| Crystal | Space group | Theory | Result |
|---|---|---|---|
| VWCrMn | F-43m | DFT-r2SCAN | magnetization 0.065 T; degree of spin polarisation at the Fermi energy -17 % |
| hexagonal Ga3RuMg2 | #194 | DFT-r2SCAN | magnetization 0.054 T; degree of spin polarisation at the Fermi energy 0.0 % |
| YTaSi | P4/nmm | DFT-r2SCAN | magnetization 0.12 T; degree of spin polarisation at the Fermi energy 23 % |
| tetragonal In3Ni12W | #123 | DFT-r2SCAN | magnetization 0.067 T; degree of spin polarisation at the Fermi energy -55 % |
| monoclinic NpIn2Br6 | #14 | r2SCAN+rVV10 | magnetization 0.11 T |
| cubic CrCu3S4 | #215 | DFT-r2SCAN | magnetization 0.075 T; degree of spin polarisation at the Fermi energy 100 % |
| orthorhombic Yb2BiO6As | #36 | DFT-r2SCAN | magnetization 0.020 T; degree of spin polarisation at the Fermi energy -82 % |
| TlPuGe2Br8 | P-1 | r2SCAN+rVV10 | magnetization 0.14 T |